crystal & symmetry & functional & result \\
\hline
GaZnMg$_6$ & Pm$\bar{3}$ & DFT-LDA & unit-cell volume (Z = 1) 153.2 Å³ \\
antiperovskite AlGd$_3$C & - & r2SCAN meta-GGA & cell volume V (Z = 1) 120.5 Å³ \\
cobalt triantimonide skutterudite & - & DFT (PBE) & unit cell volume (32 atoms) 756.3 Å³ \\
Mg3Cu3P4 & P-43m & DFT (PBEsol) & unit cell volume (Z = 1) 175.5 Å³ \\